With HSE06+D3(BJ), we obtain for VTe₂ (R3m, No. 160) a highest spin magnetic moment among all atomic sites of 1.340 μ_B.

With r²SCAN and HSE06, we obtain for Cu₂SnF₈ (C2/m, No. 12) a centre of the most intense infrared absorption band of 550 cm^-1, an intensity of the strongest infrared line of 630 km/mol, a total intensity of the IR-active modes of 2452 km/mol and a maximum polar-mode LO frequency ωLO of 655 cm^-1.

Calculations on BaYAu₂ (P4/mmm, No. 123) with DFT (r2SCAN) yield a position of the reflectivity dip of 550 nm and a R at the reflectance dip of 33 %.

Calculations on FeCu4S5 (I-4) with hybrid DFT (HSE06) yield a net magnetization of 0.20 Bohr magnetons per atom.

Calculations on Hf₃N₄ (R3̄m, No. 166) with DFT (r2SCAN) yield a band gap pressure coefficient of -10.0 meV/GPa, a calculated V(dE_g/dV) of 2.18 eV, a calculated volume deformation potential of the minimum direct band gap of 3.19 eV and a bulk modulus of 219 GPa. As measured, Hf3N4 (phase not stated) has a bulk modulus of 227 GPa.

With vdW-DF-cx, we obtain for PtPd₄Cu₃ (Pmmm, No. 47) (cell parameters taken from PtAu₄Cu₃) a calculated VBM–CBM gap of 0.00 eV.

Calculations on Ba₂AuGe₃ (P6̄m2, No. 187) with DFT (r2SCAN) yield a resistivity × MFP, worst axis of 63.3 ×10⁻¹⁶ Ω m².

With r²SCAN+U, we obtain for SrMn₃O₆ (Cc, No. 9) a ΔE_hull of 77 meV/atom and a mass density of 4.74 g/cm³.

With DFT (r2SCAN), we obtain for G-phase Hf₆Ni₁₆Si₇ a real dielectric function ε1(633 nm) of 5.0 and an ε2 at 633 nm of 25.

With DFT (r2SCAN), we obtain for Nb₂In (I4/mmm, No. 139) an atomic volume of 19.4 Å³/atom.

With r²SCAN+rVV10, we obtain for AuAsSe₄ (P1̄, No. 2) a second-order elastic constant C45 of -11.3 GPa, a second-order elastic constant C46 of -8.1 GPa and a second-order elastic constant C56 of 10.6 GPa.

Calculations on SrPtAuIn₂ (P4/nmm, No. 129) with DFT (r2SCAN) yield a real dielectric function ε1(633 nm) of -12 and an ε2 at 633 nm of 16.

Calculations on Ga on Ge's site in BaGa2Ge2O8 (P21/c) (site 4e at 0.06 0.08 0.74, in the growth that favours it most) with r²SCAN with HSE06 band edges (remark: further charges may be stable) yield a formation energy ΔEf with the Fermi level at the center of the bandgap of 1.18 eV.

Calculations on La₂ZnGe (Fm3̄m, No. 225) with hybrid DFT (HSE06) yield a C44 of 38.21 GPa, a νH of 0.282, a speed of sound (longitudinal, polycrystalline) of 3.847 km/s, a transverse elastic wave velocity in the polycrystal of 2.121 km/s and a Debye temperature derived from elastic moduli of 236.5 K.

With r²SCAN+rVV10, we obtain for LiB₂N₂H₁₁ (P2₁/c, No. 14) a band gap pressure coefficient of 200 meV/GPa, a calculated V(dE_g/dV) of -2.92 eV, a calculated volume deformation potential of the minimum direct band gap of -2.31 eV and a bulk modulus of 14.6 GPa.

Calculations on GaAlPAs (P3m1, No. 156) (+3% biaxial (0001) strain at constant perpendicular cell length) with BEEF-vdW yield an electron band mass of 0.07 m₀.

With r²SCAN with HSE06's shift, we obtain for glassy Ge–Sb–Te (32 at.% Ge, 37 at.% Sb and 31 at.% Te) (remark: a learned potential made the glass) a refractive index at 1550 nm of 5.293.

With DFT (r2SCAN), we obtain for CaAgP (Pnma, No. 62) a 4d orbital population per Ag atom (occupied states) of 9.9, a DOS-weighted average of E − E_VBM over occupied Ag 4d states of -5.27 eV, a 3p orbital population per P atom (occupied states) of 4.7 and a DOS-weighted average of E − E_VBM over occupied P 3p states of -2.91 eV.

With GW (G0W0@r²SCAN), we obtain for hexagonal La(OH)₃ (P6₃/m, No. 176) a calculated min. direct gap of 6.49 eV, a quasi-particle pole strength at the valence band top of 0.78, a quasiparticle weight at the conduction band minimum of 0.85, a calculated fundamental gap including spin–orbit effects of 6.49 eV and a calculated minimum vertical band gap in the presence of SOC of 6.49 eV.

Calculations on In₂Ga₄AlAsSb₆ (Cm, No. 8) with PET-MAD-S 1.6 (machine-learned potential) yield a compression modulus of 49 GPa.

Calculations on AgH₂As₃O₉ (P1̄, No. 2) with DFT (r2SCAN) yield a modulus of rigidity (G) of 21.2 GPa, an E of 54.7 GPa, a ν of 0.29, a mass density of 4.46 g/cm³, a bulk modulus of 40.6 GPa and a universal anisotropy index A^U of 2.7.

With DFT (r2SCAN), we obtain for NiCuIn₄ (I4/mcm, No. 140) a position of the reflectivity dip of 520 nm and a R at the reflectance dip of 62 %.

With PBE+U, we obtain for Mn₂Hg₂OF₆ (Fd3̄m, No. 227) a net magnetization of 0.89 Bohr magnetons per atom.

Calculations on Zr₄Cu₃As₈ (P4̄m2, No. 115) with DFT (r2SCAN) yield an ε2 at 0.5 eV excluding the intraband (Drude) term of 31, an ε2 at 0.75 eV excluding the intraband (Drude) term of 25, an ε2 at 1 eV excluding the intraband (Drude) term of 27, an ε2 at 1.25 eV excluding the intraband (Drude) term of 31, an ε2 at 1.5 eV excluding the intraband (Drude) term of 28 and an ε2 at 2 eV excluding the intraband (Drude) term of 21.

With DFT-LDA, we obtain for Cs₄Au₂AsP (Amm2, No. 38) a hole conductivity effective mass (directional harmonic mean) of 0.712 m₀.

With DFT (r2SCAN), we obtain for Ca₄PdAg₃ (Pmm2, No. 25) a second-order elastic constant C11 of 52.3 GPa, a second-order elastic constant C12 of 35.4 GPa, a second-order elastic constant C13 of 26.5 GPa, a second-order elastic constant C22 of 66.3 GPa, a second-order elastic constant C23 of 34.8 GPa and a second-order elastic constant C33 of 69.9 GPa.

With r²SCAN+U, we obtain for a random alloy of Fe1.25Ga0.75O3 (R-3c) a ⟨dNN(Fe–O)⟩ of 2.03 Å and a ⟨dNN(Ga–O)⟩ of 2.01 Å.

Calculations on Pd₂RuF₈ (C2/m, No. 12) with DFT (r2SCAN) yield an E(VB) − E(VB−1) in the spin channel of the valence-band maximum of 0.63 eV.

With DFT (r2SCAN), we obtain for NaMoF₄ (P2₁/c, No. 14) a mass density of 3.96 g/cm³, a ΔE vs. competing phases of 14 meV/atom and a cohesion energy of 4.45 eV/atom.

With DFT-LDA, we obtain for C₃₄H₅₄Te₂ (P1̄, No. 2) a calculated VBM–CBM gap of 1.89 eV.

With r²SCAN+U, we obtain for TlMo(AsO₄)₂ (P1̄, No. 2) a ΔE_hull of 46 meV/atom, a mass density of 5.09 g/cm³ and a formation energy per atom including spin-orbit coupling of -1.476 eV/atom.

With r²SCAN+rVV10, we obtain for the (101̄) surface plane of AuRuTe₄ (P2/m, No. 10) (top layer Te, then Ru) a WF of 4.98 eV.